Computed values

Within DFT (PBEsol), MgZrIrAl [F-43m] is found to have a volume of the conventional unit cell (Z = 4) of 261.4 Å³.